With GGA-PBEsol, we obtain for L12 TiPt₃ (Pm3̄m) (+1% axial strain in the [111] direction) a minimum optical phonon frequency ω_min at the Γ point (imaginary modes negative) of 99.25 cm^-1. Calculations on negative charge carriers (e⁻) in parkerite-type Rh₃Bi₂S₂ with r2SCAN+SOC (remark: The undoped crystal's own electrons and holes change the coefficient by 10 μV/K or more up to 10²¹ per cm³ at 300 K, up to 10²¹ at 600 K and up to 10²¹ at 900 K, and the second set's often at heavier doping and lower temperature too. Those values, of which some even have their sign reversed, hang on the overlap, and on giving electrons and holes the same relaxation time. r2SCAN can close a real gap) yield a Seebeck coefficient at 300 K and a carrier concentration of 1e+18 cm⁻³ of 5 uV/K, a Seebeck coefficient at 300 K and a carrier concentration of 1e+19 cm⁻³ of 5 uV/K, a Seebeck coefficient at 300 K and a carrier concentration of 1e+20 cm⁻³ of 5 uV/K and a Seebeck coefficient at 300 K and a carrier concentration of 1e+21 cm⁻³ of 6 uV/K. With r²SCAN, we obtain for Ca5Ru2N6 (C2/c) a formation energy from the elements of -0.71 eV per atom. Calculations on NaBeBi (P6₃/mmc) with r²SCAN yield a density of 5.413 g/cm^3, a mean nearest-neighbour distance of 2.775 Å, a lattice parameter a of 4.264 Å, a length of lattice vector c of 9.388 Å and an average of the 3 shortest interatomic distances from the Bi site of 2.462 Å. Calculations on p-type transport in Sr₃SeO₆ (P2₁/c) with HSE06+SOC (remark: The holes are so heavy that they may hop rather than move in bands, which the calculation assumes) yield a Seebeck coefficient at 600 K and a carrier concentration of 1e+18 cm⁻³ of 857 uV/K, a Seebeck coefficient at 600 K and a carrier concentration of 1e+19 cm⁻³ of 658 uV/K, a Seebeck coefficient at 600 K and a carrier concentration of 1e+20 cm⁻³ of 460 uV/K and a Seebeck coefficient at 600 K and a carrier concentration of 1e+21 cm⁻³ of 264 uV/K. Calculations on SrCuCdF7 (P21/c) with r2SCAN+U yield a theoretical minimum direct band gap of 1.99 eV and a theoretical band gap including spin-orbit coupling of 1.97 eV. With PET-OMAD-S (machine-learned potential), we obtain for Al₅AsTe₂Se₂ (Immm) a formation energy from the elements of -0.33 eV per atom. With HSE, we obtain for a phosphorus-for-nitrogen substitution in Zr₅Al₃N (P6₃/mcm) (1/4 substitution) a density of electronic states g(E) within roughly 0.4 eV on either side of the Fermi level of 0.514 states/eV per atom. Calculations on CuCoAlO₄ (P4₁22) with r2SCAN+U yield a ΔE_hull of 52 meV atom⁻¹ and a density of 5.17 g/cm^3. With r2SCAN+rVV10 with HSE06 band edges, we obtain for CaTe(100) [Fm3̄m] deposited on ScNiSb(110) [F4̄3m] a band offset VBM(CaTe) − VBM(ScNiSb) of -1.35 eV and a band offset CBM(CaTe) − CBM(ScNiSb) of 0.32 eV. Calculations on Sr₂ZnSbAs (Cmc2₁) with r2SCAN and r2SCAN+rVV10 yield a max. EO coefficient rij of 1.55 pm/V, a largest EO figure of merit n³r of 45.5 pm/V and a maximum n³r/ε with ε along the applied field of 2.82 pm/V. With MACE-MPA-0 (machine-learned potential), we obtain for CaCuPtSi₂ (I4̄m2) a volume of 17.0 Å^3/atom. With r²SCAN, we obtain for Y₃Pd₈Cu (R3m) an orbital-resolved DOS at EF for Y 4d (eV⁻¹ per Y atom) of 0.42, an orbital-resolved DOS at EF for Pd 4d (eV⁻¹ per Pd atom) of 0.40 and an orbital-resolved DOS at EF for Cu 3d (eV⁻¹ per Cu atom) of 0.049. Calculations on Al vacancy in MgTiIrAl (F-43m) with HSE yield a (0/1-) defect level above the top of the valence band of 0.01 eV, a (0/1-) defect level below the bottom of the conduction band of 1.61 eV, a (1-/2-) defect level above the top of the valence band of 0.04 eV, a (1-/2-) defect level below the bottom of the conduction band of 1.58 eV, a (2-/3-) defect level above the top of the valence band of 0.10 eV and a (2-/3-) defect level below the bottom of the conduction band of 1.53 eV. With HSE06+SOC, we obtain for CdAs2 (I4122) an intrinsic electrical conductivity divided by the relaxation time at 600 K of 0.00060 ×10¹⁸ per Ω m s and an intrinsic electrical conductivity divided by the relaxation time at 900 K of 0.026 ×10¹⁸ per Ω m s. Calculations on Ni₂WO₅ (P1̄) with r2SCAN+U (remark: the magnetic order is undecided) yield a highest magnetic moment on any atom of 1.69 μ_B, a magnetization of 0.27 T and an energy of the lowest non-ferromagnetic order relative to the ferromagnetic state of -10 meV per magnetic atom. With r²SCAN, we obtain for CuGaAs₂Se₂ (Cm) a volume of 23.8 Å^3/atom. Calculations on Ti2Pd3Au2 (C2/m) with r²SCAN yield a bare Drude plasma energy of 3.26 eV, a smallest principal value of unscreened ħω_p of 2.89 eV, a lowest plasmon energy of 10.71 eV, an opaque-surface solar absorptance α_sol of 44 %, a daylight transmission at 10 nm thickness of 19 % and a width of the hyperbolic region of 0.00 eV. With r²SCAN, we obtain for Ti₄CrSi₃ (I4/mcm) an orbital-resolved DOS at EF for Ti 3d (eV⁻¹ per Ti atom) of 0.76, an orbital-resolved DOS at EF for Cr 3d (eV⁻¹ per Cr atom) of 0.60 and an orbital-resolved DOS at EF for Si 3p (eV⁻¹ per Si atom) of 0.075. With r²SCAN, we obtain for the Ba₂TiOF₆(0 1 0) surface (Cc) (F-terminated, with BaF beneath, from the bulk band edges) a surface EA of 3.22 eV. Calculations on GaAlN₂ (Pna2₁) with HSE yield a theoretical minimum direct band gap of 4.40 eV and a theoretical band gap including spin-orbit coupling of 4.40 eV. With HSE, we obtain for Sc₂AlHg (Fm3̄m) an elastic stiffness coefficient c44 of 72.34 GPa and a ν (Hill average) of 0.312. With HSE, we obtain for CuGaSnSe₄ (I4̄) a theoretical energy band gap of 1.41 eV. Experiment gives CuGaSnSe4 (tetragonal) a band gap of 1.42 eV. With r²SCAN, we obtain for Ba₆TeSe₃S₂ (C2/m) a r2SCAN band gap before spin-orbit correction of 2.13 eV. Calculations on Hf₃Co₂Rh (Cmmm) with r²SCAN yield an average Hf Bader charge of 1.45 e, an average Co Bader charge of -1.25 e and an average Rh Bader charge of -1.84 e. With PET-OMat-S (machine-learned potential), we obtain for TaAu₃ (Pm3̄m) an isotropic aggregate VP of 3.125 km/s, a polycrystalline shear wave velocity of 1.041 km/s and an elastic-constant Debye temperature TD of 134.0 K. Calculations on MgSnVF₆ (P3̄1c) with r2SCAN+U yield a magnitude of the V spin magnetic moment with spin-orbit coupling of 2.28 μ_B and a total spin moment (SOC included) of 3.00 μB per formula unit. Calculations on Bi2Sb2S3 (R-3m) with r2SCAN+SOC (remark: The undoped crystal's own electrons and holes change the coefficient by 10 μV/K or more up to 10¹⁸ per cm³ at 300 K, up to 10²⁰ at 600 K and up to 10²⁰ at 900 K, and the second set's often at heavier doping and lower temperature too. Those values, of which some even have their sign reversed, hang on the gap, and on giving electrons and holes the same relaxation time. r2SCAN usually makes a gap too narrow. HSE06 gives these bands a gap of 0.20 eV) yield an intrinsic electrical conductivity divided by the relaxation time at 300 K of 0.18 ×10¹⁸ per Ω m s, an intrinsic electrical conductivity divided by the relaxation time at 600 K of 2.2 ×10¹⁸ per Ω m s and an intrinsic electrical conductivity divided by the relaxation time at 900 K of 6.4 ×10¹⁸ per Ω m s. With GGA-PBEsol, we obtain for LuS₂ (C2/m) a minimum optical phonon frequency ω_min at the Γ point (imaginary modes negative) of 65.89 cm^-1, an average ε∞ of 7.629 and a long-wavelength refractive index n∞ averaged over polarisation directions of 2.762. With r²SCAN, we obtain for CrMnPtGa (F4̄3m) a C_abs/V of a small sphere in water (400–700 nm) of 13 μm²/μm³ and a C_abs/V of a small sphere in water (700–1350 nm) of 9.0 μm²/μm³. With r2SCAN+rVV10 and r2SCAN, we obtain for ε-gallium telluride a max. thickness-shear k² of 0.4 %, a largest effective transverse piezoelectric coefficient of a clamped film of 0.15 C/m² and a largest energy harvesting figure of merit e31,f²/ε of 0.2 GPa. Calculations on a neodymium-for-magnesium substitution in pseudobrookite magnesium dititanate (defect formation energy minimized over growth conditions) with r2SCAN with HSE06 band edges (remark: further charges may be stable) yield an E_f(q = +1, EF = E_VBM) of -1.61 eV.